Simulation summary

With DFT (r2SCAN), we obtain for Sc2RhNi in P4/mmm a min. optical phonon freq. at Γ (imag. as negative) of 131.6 cm^-1.
With DFT (r2SCAN), we obtain for Ba3TiSe5 in I4/mcm a min. optical phonon freq. at Γ (imag. as negative) of 37.92 cm^-1.
With DFT-PBEsol, we obtain for Y3AuAg2 in P-3m1 a min. optical phonon freq. at Γ (imag. as negative) of 44.20 cm^-1, an e-ph resistivity at 300 K (I ∥ ab) of 25.05 micro-ohm cm, an e-ph resistivity at 300 K (I ∥ c) of 25.71 micro-ohm cm, an electron-phonon coupling constant λ of 0.407 and an electron mean free path at 300 K of 5.531 nm.
Calculations on ordered Ba0.5Sr0.5In2S2Se2 in C222 (4 GPa) with PET-OMAD-S (machine-learned potential) yield a min. optical phonon freq. at Γ (imag. as negative) of 30.32 cm^-1.
Calculations on ordered Hf0.8Ti0.2S1.2Se0.8 in P3m1 (+1% uniaxial deformation along [1-100], cell otherwise fixed) with rVV10 yield a min. optical phonon freq. at Γ (imag. as negative) of -32.19 cm^-1.
Calculations on SrCuGe in P63/mmc (-0.8% isotropic strain within the (11-20) plane) with DFT (r2SCAN) yield a min. optical phonon freq. at Γ (imag. as negative) of 70.33 cm^-1.
Calculations on Ca3SSe2 in P-3m1 (0.5 GPa) with DFT-PBEsol yield a min. optical phonon freq. at Γ (imag. as negative) of 100.6 cm^-1, an orientation-averaged phonon thermal conductivity at 300 K of 8.755 W/(m K), a κ_lat ⊥ c at 300 K of 9.086 W/(m K), a lattice thermal conductivity parallel to c (300 K) of 8.093 W/(m K) and an isotropic average of the lattice thermal conductivity tensor at 300 K in the absence of isotopic disorder of 9.221 W/(m K).
With PET-OMAD-S+D3(BJ) (machine-learned potential), we obtain for BaCa3ZnTe5 in Cm a min. optical phonon freq. at Γ (imag. as negative) of 25.18 cm^-1.
With DFT-PBEsol, we obtain for Ta2Ru2CN in Pm a min. optical phonon freq. at Γ (imag. as negative) of 93.39 cm^-1, an electron-phonon coupling constant λ of 1.027 and an electron mean free path at 300 K of 1.612 nm.
With SevenNet-l3i5 (machine-learned potential), we obtain for CaSnTe2 in P4/mmm a min. optical phonon freq. at Γ (imag. as negative) of -53.90 cm^-1.
Calculations on B19 MoRh ([100], [001] shear strain component = +1.5%) with hybrid DFT (HSE06) yield a min. optical phonon freq. at Γ (imag. as negative) of 125.2 cm^-1.
With r2SCAN+D3(BJ), we obtain for TiPt2S3Se3 in P3m1 (-4.5% isotropic strain within the (0001) plane) a min. optical phonon freq. at Γ (imag. as negative) of 16.23 cm^-1.